Computed values

According to r²SCAN, Sc4La in #87 has a mean La Bader volume of 34.0 Å^3 and a mean Sc Bader volume of 23.9 Å^3. According to r²SCAN, TcSc3Na4O8 in #166 has a mean Na Bader volume of 7.8 Å^3, a mean Sc Bader volume of 8.3 Å^3, a mean Tc Bader volume of 12.9 Å^3 and a mean O Bader volume of 14.3 Å^3.